{"compound": "Ru1 Si1", "space_group": "P213, cubic", "system": "on the lattice of FeSi", "method": "DFT-PBE", "mean distance to the nearest neighbour [Å]": 2.313, "mean distance from the Ru site to its 13 nearest neighbours [Å]": 2.554}